Calculated properties

Mg3Ag3Ga2 [P-62m]; r²SCAN; Fermi-level density of states 0.23 per eV per atom
CaMgCo2Si2 [P-3m1]; GGA-PBEsol; cell volume per atom 16 Å3/atom
SrFeSi2O6 [P-1]; r2SCAN+U; maximum on-site magnetic moment 3.36 μB; spontaneous magnetization 0.00 T; energy by which FM order is favored over the best competing order -1 meV per magnetic atom
LaPtAl2Si [I4mm]; r²SCAN; ħω_p 3.89 eV; rms Fermi velocity ⟨v_F²⟩^(1/2) 6.74 ×10⁵ m/s; ρ·λ 22.5 ×10⁻¹⁶ Ω m²; minimum plasma frequency 3.85 eV; largest intraband plasma frequency 3.92 eV; resistivity scaling figure of merit ρλ for the best axis 21.2 ×10⁻¹⁶ Ω m²
In4SbTe3 [I4/mmm]; r2SCAN+rVV10; cell volume per atom 29 Å3/atom
Pt3Cd2 [P-3m1]; r²SCAN; ρ_calc 16.17 g/cm^3; lattice parameter a 2.894 Å; mean distance between the cadmium site and the 12 closest atoms 2.864 Å
La4MgFe [Immm]; r²SCAN; net magnetization 0.1 μB per atom
AgPdTe4 [P-3m1]; rev-vdW-DF2; largest {hkl} Wulff area fraction 54 %; elongation of the Wulff shape 1; sphericity of the Wulff shape 0.92; formation energy E_f of 5 nm NPs -0.058 eV per atom
Ti3NbB4 [Amm2]; r²SCAN; average Bader volume of Ti 9.6 Å^3; average Bader volume of Nb 14.1 Å^3; average Bader volume of B 10.9 Å^3
CuPd3O4 [Pnnm], temperature: 300; Boltzmann equation in PET-MAD, on a structure that the potential relaxed and DFT didn't; ratio of coherences' conductivity κC to total lattice thermal conductivity at 300 K (Boltzmann equation, machine-learned force field) 0.87 %; relative contribution of four-phonon processes to the scattering of heat-carrying modes at 300 K, from the Boltzmann transport equation with a machine-learned potential 7.2 %; phonon mean free path at 50% cumulative lattice thermal conductivity at 300 K (BTE, machine-learning potential) 109.1 nm; lattice thermal conductivity along the a axis at 300 K from the Boltzmann transport equation with a machine learning interatomic potential 32.58 W m⁻¹ K⁻¹; MLIP-BTE κl ∥ b at 300 K 34.43 W m⁻¹ K⁻¹; lattice thermal conductivity κL in the c direction at 300 K from the phonon BTE with a machine learning interatomic potential 38.92 W m⁻¹ K⁻¹
Y2Pd2Ga [P4/mbm]; HSE06; calculated band-gap energy 0.0 eV
Rb2InNpBr6 [P21/c]; HSE06; calculated band-gap energy 3.3 eV